DFT results

Q: What does r²SCANh give for Al3BC (P63/mmc)?
A: The unit cell volume is 120.2 Å³, the number of atoms in the cell is 10 and the volume per atom is 12.02 Å³.

Q: What does PBEsol give for HfZrN (Pmn21)?
A: The unit cell volume (6 atoms) is 92.21 Å³ and the volume per atom is 15.37 Å³.

Task: estimate the PBE result for Mg$_{13}$Tm$_{2}$Ni$_{4}$Pb$_{4}$ (#121).
Answer: unit cell volume (46 atoms) 1007 Å³

Task: estimate the MACE-MPA-0 (machine-learned potential) result for Pb2LaNbS2O4 (Pmm2).
Answer: unit cell volume (10 atoms) 219.3 Å³

Q: What does r2SCAN give for AlWO$_{4}$ (#71)?
A: The unit cell volume (24 atoms) is 238.6 Å³ and the volume per atom is 9.940 Å³.

Q: What does HSE06 give for PbCd3Te4 (Cm)?
A: The unit cell volume is 580.6 Å³ and the number of atoms in the cell is 16.

Q: What does r2SCAN give for Y$_{2}$TiPt$_{4}$Ge$_{3}$ (#115)?
A: The unit cell volume is 183.9 Å³, the number of atoms in the cell is 10 and the volume per atom is 18.39 Å³.

Task: estimate the r²SCAN+D4 result for N4S4F4 (P-421c).
Answer: unit cell volume 347.0 Å³, number of formula units Z 2 and volume per atom 14.46 Å³

Task: estimate the PET-OMAD-S (machine-learned potential) result for SrAl$_{2}$SiSn (#156).
Answer: unit cell volume 123.2 Å³ and number of formula units Z 1

Q: What does r²SCAN+rVV10 give for KCuI$_{4}$ (#63)?
A: The unit cell volume (24 atoms) is 893.8 Å³ and the volume per atom is 37.24 Å³.

Task: estimate the PBEsol result for Na2CaZrO4 (P-1).
Answer: unit cell volume 309.5 Å³ and number of atoms in the cell 24

Q: What does SevenNet-l3i5 (machine-learned potential) give for IrPt2NiAl4 (Pmm2)?
A: The unit cell volume is 111.6 Å³ and the number of formula units Z is 1.